Calculated properties

| Crystal | Symmetry | Method | Remark | Formation energy [eV/atom] |
|---|---|---|---|---|
| Ce₂NiPuS₅ | Cmc2₁ | r²SCAN | - | -1.96 |
| double perovskite Cs₂NaBiCl₆ | - | r2SCAN, corrected for spin-orbit coupling | - | -1.83 |
| NiPtAs₄ | P2₁/c | r²SCAN | - | -0.41 |
| ZrVGe | I4/mmm | r²SCAN | - | -0.76 |
| Ag₁₆Cu₈MoP₇Se₃₂ | P1 | r²SCAN | - | -0.18 |
| AgCu₂PTe₄ | Aem2 | GGA-PBEsol | doubtful: it relaxed to a cell whose proportions differ from the given one's by over 8% | 0.08 |
| Rb₄NaPu₃O₈ | C2/m | r2SCAN+U | - | -2.59 |
| MgNb₄Rh₅ | P4/mmm | r²SCAN | - | -0.46 |
| Mn₅Ru | Amm2 | GGA-PBEsol | - | -0.01 |
| LaBN₂ | Pnma | r²SCAN | - | -1.44 |
| MgAl₂Zr₇N₁₁ | Cm | r²SCAN | - | -1.73 |
| PrRh₂Sn₄ | Pnma | r²SCAN | - | -0.66 |